Computed values

DFT (r2SCAN) predicts that Ra$_{4}$Sr$_{2}$Se$_{3}$S$_{3}$ in C2 has a conventional cell volume of 844.6 Å³ and a number of atoms in the cell of 24.
DFT (LDA) predicts that PbSnSSe in R3m has a unit cell volume (hexagonal axes) of 601.4 Å³ and a number of formula units Z of 6.
SevenNet-l3i5 (machine-learned potential) predicts that iron in P6/mmm has a volume of the conventional unit cell of 34.93 Å³, a number of atoms in the cell of 3 and a volume per atom of 11.64 Å³.
DFT (r2SCAN) predicts that Th$_{31}$Zr in Pm$\bar{3}$m has a cell volume of 1021 Å³ and a number of formula units Z of 1.
vdW-DF2 predicts that NiCu$_{5}$ in Cmmm has a volume of the unit cell (12 atoms) of 154.6 Å³.
r²SCAN+rVV10 gives RbPaCl$_{6}$ in R$\bar{3}$m a volume of the conventional unit cell (hexagonal axes, 24 atoms) of 744.5 Å³ and a volume per atom of 31.02 Å³.
DFT-PBEsol gives TaRhCo$_{2}$ in P4/mmm a volume of the unit cell of 50.36 Å³ and a number of formula units Z of 1.
DFT (r2SCAN) gives Pt2NiSi in I4/mcm a cell volume of 214.6 Å³ and a number of formula units Z of 4.
DFT-PBE gives SnTiC$_{2}$ in R$\bar{3}$m a unit cell volume (hexagonal axes, Z = 3) of 145.5 Å³ and a volume per atom of 12.12 Å³.
hybrid DFT (HSE06) gives CsYSe$_{2}$ in R3m a volume of the unit cell (hexagonal axes) of 390.8 Å³ and a number of atoms in the cell of 12.
r²SCAN+rVV10 predicts that SnCd7Se4Te4 in Pm has a volume of the unit cell (Z = 1) of 411.5 Å³ and a volume per atom of 25.72 Å³.
DFT (r2SCAN) gives Zr$_{5}$In$_{4}$Ga in P4/mmm a unit cell volume of 213.1 Å³ and a number of formula units Z of 1.
DFT (r2SCAN) predicts that Hf$_{2}$CoCuSn$_{2}$ in I$\bar{4}$2d has a conventional cell volume (Z = 4) of 456.0 Å³.
DFT-PBEsol gives HfO2 in Pbca a unit cell volume (Z = 8) of 307.6 Å³.
MACE-MPA-0 (machine-learned potential) predicts that Si3GeSn2 in Cm has a unit cell volume of 609.1 Å³ and a number of atoms in the cell of 24.
DFT-PBEsol predicts that Na$_{2}$VNO$_{6}$ in R32 has a unit cell volume (hexagonal axes) of 411.4 Å³ and a number of formula units Z of 3.
DFT (r2SCAN) predicts that Ga6Fe6Tb in No. 71 has a volume of the conventional unit cell of 369.7 Å³ and a number of atoms in the cell of 26.
DFT-PBE gives KLaZr$_{2}$O$_{6}$ in P4/mmm a cell volume of 143.4 Å³ and a number of atoms in the cell of 10.
DFT (r2SCAN) predicts that BaAu$_{2}$Sn$_{2}$ in P4/nmm has a volume of the conventional unit cell of 263.2 Å³ and a number of formula units Z of 2.
DFT (r2SCAN) gives Hg$_{6}$SSe$_{5}$ in P3m1 a unit-cell volume of 347.8 Å³, a number of atoms in the cell of 12 and a volume per atom of 28.98 Å³.
PET-OMat-S (machine-learned potential) gives Ba$_{5}$V$_{5}$O$_{14}$ in P$\bar{3}$m1 a cell volume of 364.9 Å³ and a number of formula units Z of 1.
B3LYP gives CaGe$_{3}$Se$_{4}$ in Cm a unit-cell volume of 441.8 Å³ and a number of formula units Z of 2.
DFT-PBEsol gives K2TlScBr6 in Fm-3m a cell volume (40 atoms) of 1474 Å³.
DFT (r2SCAN) gives CdSn2ZnO4 in Cmmm a volume of the conventional unit cell (16 atoms) of 232.0 Å³.
DFT (r2SCAN) gives ZnIn$_{2}$SnN$_{4}$ in I$\bar{4}$ a unit cell volume (16 atoms) of 232.3 Å³ and a volume per atom of 14.52 Å³.
DFT (r2SCAN) gives WFe$_{4}$Al$_{3}$ in P4/mmm a unit cell volume of 102.1 Å³, a number of atoms in the cell of 8 and a volume per atom of 12.76 Å³.
PET-OMat-S (machine-learned potential) predicts that Ta3V2Si in Cmmm has a unit-cell volume (12 atoms) of 188.9 Å³.
r²SCAN+rVV10 gives CIPSe in R$\bar{3}$ a unit cell volume (hexagonal axes, Z = 6) of 1445 Å³ and a volume per atom of 24.08 Å³.
r²SCAN+SOC gives ScPdCuSn in F$\bar{4}$3m a unit-cell volume (16 atoms) of 270.0 Å³.
MACE-MPA-0 (machine-learned potential) predicts that Ba3O2Te in P-3m1 has a cell volume V (Z = 1) of 167.6 Å³.
DFT-PBEsol predicts that Pb$_{2}$CGe in R3m has a unit-cell volume (hexagonal axes) of 306.4 Å³ and a number of atoms in the cell of 12.
vdW-DF-cx gives Ta$_{5}$W$_{2}$ in C2/m a volume of the unit cell of 239.8 Å³ and a number of atoms in the cell of 14.